First-principles data

1. BiScS3 (R3c): r2SCAN (remark: signs depend on the cell's orientation) electro-optical coefficient r13 5.29 pm/V, electro-optical coefficient r33 4.87 pm/V, electro-optical coefficient r22 4.20 pm/V, electro-optical coefficient r51 3.28 pm/V
2. Ga3AsS3 (Cm, monoclinic): r2SCAN (remark: signs depend on the cell's orientation) electro-optical coefficient r11 -3.10 pm/V, electro-optical coefficient r42 1.86 pm/V, electro-optical coefficient r33 -1.48 pm/V, electro-optical coefficient r51 -1.45 pm/V, electro-optical coefficient r31 1.36 pm/V, electro-optical coefficient r23 1.22 pm/V
3. MgBe2Se3 (Cc, monoclinic): r2SCAN (remark: signs depend on the cell's orientation) electro-optical coefficient r33 -0.75 pm/V, electro-optical coefficient r11 0.28 pm/V, electro-optical coefficient r21 -0.22 pm/V, electro-optical coefficient r62 -0.19 pm/V, electro-optical coefficient r42 0.11 pm/V, electro-optical coefficient r51 0.10 pm/V
4. Pr(HCO2)3 (R3m, rhombohedral): r2SCAN (remark: signs depend on the cell's orientation) electro-optical coefficient r22 -2.73 pm/V, electro-optical coefficient r51 -1.91 pm/V, electro-optical coefficient r33 1.14 pm/V, electro-optical coefficient r13 -0.76 pm/V
5. NaGaSiO4 (P6_3, hexagonal): r2SCAN (remark: signs depend on the cell's orientation) electro-optical coefficient r33 -0.79 pm/V, electro-optical coefficient r13 0.19 pm/V, electro-optical coefficient r41 -0.11 pm/V, electro-optical coefficient r51 0.07 pm/V
6. Cd3BeTe4 (I-42m): r2SCAN and r2SCAN+rVV10 (remark: signs depend on the cell's orientation) electro-optical coefficient r41 4.09 pm/V, electro-optical coefficient r63 4.05 pm/V
7. BiIn3S4 (Cc, monoclinic): r2SCAN and r2SCAN+rVV10 (remark: signs depend on the cell's orientation) electro-optical coefficient r51 -4.08 pm/V, electro-optical coefficient r42 -1.67 pm/V, electro-optical coefficient r53 1.32 pm/V, electro-optical coefficient r31 0.55 pm/V
8. Sr5(BO3)3Br (C222_1, orthorhombic): r2SCAN (remark: signs depend on the cell's orientation) electro-optical coefficient r41 -0.28 pm/V, electro-optical coefficient r63 -0.18 pm/V, electro-optical coefficient r52 -0.09 pm/V
9. BaAu2GeSe3S (P1, triclinic): r2SCAN and r2SCAN+rVV10 (remark: signs depend on the cell's orientation) electro-optical coefficient r51 -0.58 pm/V, electro-optical coefficient r13 0.47 pm/V, electro-optical coefficient r52 -0.40 pm/V, electro-optical coefficient r41 0.15 pm/V, electro-optical coefficient r33 0.12 pm/V, electro-optical coefficient r23 0.01 pm/V
10. Cu2ZnSiSeS3 (Cm, monoclinic): r2SCAN (remark: signs depend on the cell's orientation) electro-optical coefficient r51 -1.01 pm/V, electro-optical coefficient r42 0.96 pm/V, electro-optical coefficient r13 -0.67 pm/V, electro-optical coefficient r23 0.40 pm/V, electro-optical coefficient r33 -0.28 pm/V, electro-optical coefficient r53 -0.20 pm/V
11. B4 ZnO: r2SCAN (remark: signs depend on the cell's orientation) electro-optical coefficient r33 4.06 pm/V, electro-optical coefficient r13 -2.20 pm/V, electro-optical coefficient r51 -1.83 pm/V
12. Zn2Si2As3P (C2, monoclinic): r2SCAN (remark: signs depend on the cell's orientation) electro-optical coefficient r52 1.51 pm/V, electro-optical coefficient r22 -0.04 pm/V
13. AgMgGaSe3 (Cm, monoclinic): r2SCAN and r2SCAN+rVV10 (remark: signs depend on the cell's orientation) electro-optical coefficient r23 1.18 pm/V, electro-optical coefficient r13 -0.91 pm/V, electro-optical coefficient r42 -0.20 pm/V, electro-optical coefficient r21 -0.04 pm/V
14. BaBS3 (P1, triclinic): r2SCAN and r2SCAN+rVV10 (remark: signs depend on the cell's orientation) electro-optical coefficient r22 2.76 pm/V, electro-optical coefficient r52 2.59 pm/V, electro-optical coefficient r42 1.48 pm/V, electro-optical coefficient r62 1.22 pm/V, electro-optical coefficient r12 -1.13 pm/V, electro-optical coefficient r43 -1.09 pm/V
15. ordered MgTe0.5Se0.5 (Cm, monoclinic): r2SCAN and r2SCAN+rVV10 (remark: signs depend on the cell's orientation) electro-optical coefficient r23 0.64 pm/V, electro-optical coefficient r42 0.53 pm/V, electro-optical coefficient r11 -0.53 pm/V, electro-optical coefficient r31 0.36 pm/V, electro-optical coefficient r53 0.34 pm/V, electro-optical coefficient r21 0.31 pm/V
16. AgCd2InS4 (I-42m, tetragonal): r2SCAN and r2SCAN+rVV10 (remark: signs depend on the cell's orientation) electro-optical coefficient r63 3.10 pm/V, electro-optical coefficient r41 2.93 pm/V
17. S (P3_221, trigonal): r2SCAN and r2SCAN+rVV10 (remark: signs depend on the cell's orientation) electro-optical coefficient r11 -0.28 pm/V, electro-optical coefficient r41 -0.06 pm/V
18. Mg2VN3 (Cmc2_1, orthorhombic): r2SCAN (remark: signs depend on the cell's orientation) electro-optical coefficient r33 3.80 pm/V, electro-optical coefficient r23 -2.62 pm/V, electro-optical coefficient r42 -1.96 pm/V, electro-optical coefficient r13 -0.89 pm/V, electro-optical coefficient r51 -0.73 pm/V
19. KHTeOF4 (P21): r2SCAN (remark: signs depend on the cell's orientation) electro-optical coefficient r32 1.66 pm/V, electro-optical coefficient r12 1.03 pm/V, electro-optical coefficient r43 0.53 pm/V, electro-optical coefficient r61 -0.48 pm/V, electro-optical coefficient r22 0.47 pm/V, electro-optical coefficient r41 0.17 pm/V
20. BaAg2GeSe2S2 (C2, monoclinic): r2SCAN and r2SCAN+rVV10 (remark: signs depend on the cell's orientation) electro-optical coefficient r41 0.52 pm/V, electro-optical coefficient r52 0.05 pm/V
21. KNaSnF6 (Pna2_1, orthorhombic): r2SCAN (remark: signs depend on the cell's orientation) electro-optical coefficient r51 -0.32 pm/V, electro-optical coefficient r13 0.24 pm/V, electro-optical coefficient r23 0.21 pm/V, electro-optical coefficient r42 0.21 pm/V, electro-optical coefficient r33 0.21 pm/V
22. YScO2(O2) (Cm, monoclinic): r2SCAN (remark: signs depend on the cell's orientation) electro-optical coefficient r23 -0.79 pm/V, electro-optical coefficient r13 -0.64 pm/V, electro-optical coefficient r51 -0.50 pm/V, electro-optical coefficient r31 -0.44 pm/V
23. Rb3VO(CO3)(O2)2 (Cm): r2SCAN (remark: signs depend on the cell's orientation) electro-optical coefficient r23 -1.47 pm/V, electro-optical coefficient r62 1.11 pm/V, electro-optical coefficient r53 -1.03 pm/V, electro-optical coefficient r21 0.74 pm/V
24. Zn2GaSbO6 (R3, rhombohedral): r2SCAN (remark: signs depend on the cell's orientation) electro-optical coefficient r13 -0.80 pm/V, electro-optical coefficient r51 -0.51 pm/V, electro-optical coefficient r11 -0.32 pm/V, electro-optical coefficient r22 0.22 pm/V, electro-optical coefficient r33 0.14 pm/V, electro-optical coefficient r41 -0.06 pm/V
25. half-Heusler TaFeSb (F-43m): r2SCAN (remark: signs depend on the cell's orientation) electro-optical coefficient r41 -1.77 pm/V
26. BaGeTeO6 (P312, trigonal): r2SCAN (remark: signs depend on the cell's orientation) electro-optical coefficient r22 0.77 pm/V, electro-optical coefficient r41 0.20 pm/V
27. Sr2MgBiSb (Cmc2_1, orthorhombic): r2SCAN and r2SCAN+rVV10 (remark: signs depend on the cell's orientation) electro-optical coefficient r23 2.51 pm/V, electro-optical coefficient r42 1.54 pm/V, electro-optical coefficient r33 1.50 pm/V, electro-optical coefficient r13 0.68 pm/V, electro-optical coefficient r51 -0.46 pm/V
28. ZnSnP2 (P-4m2, tetragonal): r2SCAN (remark: signs depend on the cell's orientation) electro-optical coefficient r51 2.57 pm/V, electro-optical coefficient r13 2.37 pm/V
29. Ge-fresnoite (Ba2TiGe2O8) (P4bm, tetragonal): r2SCAN (remark: signs depend on the cell's orientation) electro-optical coefficient r51 5.96 pm/V, electro-optical coefficient r13 2.81 pm/V, electro-optical coefficient r33 -0.79 pm/V
30. Au2O3 (Fdd2, orthorhombic): r2SCAN (remark: signs depend on the cell's orientation) electro-optical coefficient r33 -1.09 pm/V, electro-optical coefficient r23 0.90 pm/V, electro-optical coefficient r42 0.69 pm/V, electro-optical coefficient r51 0.68 pm/V, electro-optical coefficient r13 0.27 pm/V
31. CaB3O5(OH) (Pna2_1, orthorhombic): r2SCAN (remark: signs depend on the cell's orientation) electro-optical coefficient r23 1.39 pm/V, electro-optical coefficient r42 1.05 pm/V, electro-optical coefficient r51 -0.62 pm/V, electro-optical coefficient r13 -0.41 pm/V, electro-optical coefficient r33 0.17 pm/V
32. Al2SiS (I-42d, tetragonal): r2SCAN (remark: signs depend on the cell's orientation) electro-optical coefficient r63 1.79 pm/V, electro-optical coefficient r41 1.39 pm/V